Computed values

Ni6BSi2 [P-62m] / DFT-PBE / unit cell volume: 93.04 Å³ / number of atoms in the cell: 9
Ta2Zr3VN6 [P-6m2] / LAK / unit cell volume: 135.4 Å³ / number of formula units Z: 1
rock-salt SnTe / DFT-r2SCAN / unit cell volume (8 atoms): 258.5 Å³
Zn2Y2Te [P-6m2] / DFT-HSE06 / unit cell volume: 123.1 Å³ / number of atoms in the cell: 5
Sc5SiS4 [I4/m] / HISS / unit cell volume (20 atoms): 361.2 Å³ / volume per atom: 18.06 Å³
1T-PtS2 [P-3m1] / r2SCAN+D4 / unit cell volume (3 atoms): 56.79 Å³
PtTi4Zr [Cmmm] / PET-OMat-S (machine-learned potential) / unit cell volume: 211.6 Å³ / number of formula units Z: 2
Sn3NbS2Se6 [P2/m] / rev-vdW-DF2 / unit cell volume: 297.9 Å³ / number of atoms in the cell: 12 / volume per atom: 24.82 Å³
Li4Au [I4/mmm] / MS-B86bl / unit cell volume (Z = 2): 174.7 Å³
Zn5SSe2Te2 [R3m] / Stillinger-Weber (force field) / unit cell volume (hexagonal axes): 737.5 Å³ / number of atoms in the cell: 30
ZrHf2Se6 [C2/m] / PET-OMat-S+D3(BJ) (machine-learned potential) / unit cell volume (18 atoms): 437.5 Å³ / volume per atom: 24.31 Å³
SbAlO3 [R3m] / DFT-PBEsol / unit cell volume (hexagonal axes): 168.3 Å³ / number of atoms in the cell: 15 / volume per atom: 11.22 Å³
ZrNI [P4/nmm] / r2SCAN+rVV10 / unit cell volume: 132.2 Å³ / number of atoms in the cell: 6
Sc2MnO4 [Fd-3m] / DFT-PBE / unit cell volume: 698.3 Å³ / number of formula units Z: 8 / volume per atom: 12.47 Å³
BaTiS3 [Cmmm] / PET-OMat-S (machine-learned potential) / unit cell volume: 458.6 Å³ / number of atoms in the cell: 20
Cs3Cu2I5 [Pnma] / AM05 / unit cell volume (40 atoms): 1778 Å³
Ru3Ti8Si5 [I422] / DFT-r2SCAN / unit cell volume (32 atoms): 474.2 Å³
Cd3PbSSe3 [Pmm2] / DFT-r2SCAN / unit cell volume (Z = 1): 242.3 Å³
BaYMn2O6 [P4/mmm] / MACE-MPA-0 (machine-learned potential) / unit cell volume (Z = 1): 120.2 Å³ / volume per atom: 12.02 Å³
In2Li2SiSe6 [Cc] / LAK / unit cell volume: 1181 Å³ / number of atoms in the cell: 44
InLi [Fd-3m] / DFT-PBE / unit cell volume (16 atoms): 328.5 Å³
GaInS2 [C2] / DFT-PBEsol / unit cell volume: 414.2 Å³ / number of formula units Z: 4
InCdCl3 [Pnma] / r2SCAN+rVV10 / unit cell volume: 514.4 Å³ / number of atoms in the cell: 20
Cu3Ni3Ru3NbTa2 [P-1] / DFT-HSE06 / unit cell volume (12 atoms): 157.8 Å³ / volume per atom: 13.15 Å³